Simulation summary

Task: estimate the r2SCAN result for the yttrium platinum silicide Y₂PtSi₃ [P6/mmm].
Answer: vibrational Helmholtz free energy at 50 K 40 meV/atom, vibrational Helmholtz free energy at 100 K 37 meV/atom, vibrational Helmholtz free energy at 200 K 21 meV/atom, vibrational Helmholtz free energy at 298 K -5 meV/atom, vibrational Helmholtz free energy at 600 K -126 meV/atom and vibrational Helmholtz free energy at 1000 K -344 meV/atom

Q: What does r2SCAN give for the tantalum cobalt silicide Ta₂CoSi₂ [C2/m]?
A: The d ln μ/d ln V of the magnetic moment μ is 3.99 and the incompressibility K is 229 GPa.